DFT results

1. InI$_{2}$F (Immm, #71): r2SCAN+rVV10 cell volume (Z = 2) 244.4 Å³